First-principles data

PtVSe5 in Cmcm; r2SCAN+rVV10; ε_2^inter(0.5 eV) 27; ε_2^inter(0.75 eV) 22; ε_2^inter(1 eV) 20; ε_2^inter(1.25 eV) 19; ε_2^inter(1.5 eV) 18; ε_2^inter(2 eV) 13
YMgSi2 in Pnma, orthorhombic; DFT (r2SCAN); average Bader volume per Y atom 16.8 Å³; average Bader volume per Mg atom 6.5 Å³; average Bader volume per Si atom 27.9 Å³
AgTi3S6 in P-31c; DFT (r2SCAN); unscreened plasma energy ħω_pl 2.2 eV; Fermi-surface rms of the electron group velocity 0.31 ×10⁶ m/s; Allen–Dynes logarithmically averaged phonon energy 19 meV; Allen–Dynes root-mean-square phonon frequency ω_2 25 meV; product λ⟨ω²⟩ of electron-phonon coupling strength and mean-square phonon energy 190 meV²; energy below which phonons contribute 50% of the EPC constant λ 21 meV
HfTa3Mo4 in P4/mmm; DFT-PBEsol; ΔH_f -0.14 eV per atom